Calculated properties

With r2SCAN+rVV10, we obtain for Ba2 Ca1 La1 Sb2 in Immm a volume of the unit cell of 454.8 Å³, a number of formula units Z of 2 and a volume per atom of 37.90 Å³. Calculations on MgRuSi in P4/nmm with r²SCAN yield a volume of the conventional unit cell (Z = 2) of 99.96 Å³. With r²SCAN, we obtain for Cd1 Pb3 S1 Se3 in Cm a conventional cell volume of 434.0 Å³ and a number of atoms in the cell of 16. Calculations on Sr2PtGa in R3m with r²SCAN yield a unit cell volume (hexagonal axes, Z = 3) of 408.1 Å³. Calculations on Ag1 La1 S1 in P4/nmm with WC yield a volume of the unit cell of 149.1 Å³ and a number of formula units Z of 2. With GGA-PBE, we obtain for V3Pd12Ga in P-6m2 a conventional cell volume (16 atoms) of 237.3 Å³. With r²SCAN, we obtain for Au1 Cs1 Ge2 Rh1 in F222 a volume of the unit cell (Z = 4) of 525.0 Å³ and a volume per atom of 26.25 Å³. With GGA-PBEsol, we obtain for O10 Ti1 Zr4 in R-3m a conventional cell volume (hexagonal axes) of 471.7 Å³ and a number of formula units Z of 3. With r²SCAN, we obtain for stannite Cu2ZnGeSe4 in I-42m a volume of the unit cell (Z = 2) of 348.2 Å³. With rigid-ion Morse (force field), we obtain for Ca1 O6 Sr5 in C2/m a unit-cell volume of 394.0 Å³ and a number of atoms in the cell of 24. Calculations on CuAg2TeS3I in Cm with GGA-PBE yield a unit cell volume of 405.9 Å³ and a number of atoms in the cell of 16. With DFT-LDA, we obtain for Al2 C1 N1 O1 Y1 in R-3m a cell volume V (hexagonal axes) of 428.4 Å³ and a number of atoms in the cell of 36. Calculations on KLaTiTcO6 in P1 with r²SCAN yield a volume of the conventional unit cell of 121.1 Å³ and a number of atoms in the cell of 10. With r²SCAN, we obtain for CaSc2Si2 in P2/c a unit cell volume of 1757 Å³ and a number of formula units Z of 16. Calculations on Ba1 O8 P2 Zr1 in P-3m1 with GGA-PBEsol yield a conventional cell volume of 179.7 Å³, a number of atoms in the cell of 12 and a volume per atom of 14.98 Å³. Calculations on rruffite (Ca2Cu(AsO4)2·2H2O) with r²SCAN yield a volume of the conventional unit cell (38 atoms) of 405.8 Å³ and a volume per atom of 10.68 Å³. Calculations on K2 Lu2 Mn1 O5 in R3m with r²SCAN yield a unit cell volume (hexagonal axes, 60 atoms) of 885.0 Å³. With r²SCAN, we obtain for PdPt5Ge3 in Amm2 a conventional cell volume (Z = 2) of 277.5 Å³. With PBE+D3(BJ), we obtain for Mo3ReS4Se4 in P-6m2 a unit cell volume (12 atoms) of 221.5 Å³. Calculations on MgI2 in R-3m with PBE+D3(BJ) yield a volume of the unit cell (hexagonal axes, Z = 3) of 302.7 Å³. With PBE+D3(BJ), we obtain for WSTe in P-3m1 a volume of the conventional unit cell (Z = 2) of 124.0 Å³. With HSE03, we obtain for V8NiPd2Pt in C2/m a unit-cell volume of 318.3 Å³ and a number of atoms in the cell of 24. With DFT-LDA, we obtain for Cd2 Hg1 Se4 Zn1 in Cm a unit cell volume of 418.2 Å³ and a number of formula units Z of 2. With GGA-PBEsol, we obtain for TaVSi2SbP in P4mm a unit cell volume (Z = 1) of 93.05 Å³ and a volume per atom of 15.51 Å³. With EAM (force field), we obtain for Al1 Cu1 Ni1 in P3m1 (remark: doubtful: it relaxed to a cell whose proportions differ from the given one's by over 8%) a cell volume (Z = 1) of 39.30 Å³. Calculations on N3 O1 Sc2 Ta1 in Immm with HISS yield a unit-cell volume of 173.8 Å³ and a number of formula units Z of 2. Calculations on F1 Rb1 S1 Tl2 in P2_1/m with r2SCAN+rVV10 yield a volume of the conventional unit cell (Z = 2) of 274.7 Å³ and a volume per atom of 27.47 Å³. With vdW-DF-cx, we obtain for Cl4 Cs1 In1 Rb2 in P2/m a cell volume V (8 atoms) of 288.0 Å³ and a volume per atom of 36.00 Å³. With DFT-LDA, we obtain for Pd in Fm-3m a unit cell volume (4 atoms) of 56.27 Å³. With DFT-LDA, we obtain for TiVGe2 in P4/mmm a unit cell volume (4 atoms) of 61.97 Å³. Calculations on Al1 La1 Pt2 Ti1 in I-4m2 with r²SCAN yield a conventional cell volume (10 atoms) of 200.8 Å³ and a volume per atom of 20.08 Å³. With GGA-PBE, we obtain for Al1 As2 Ga2 P1 in I-4m2 a unit cell volume (Z = 2) of 272.4 Å³.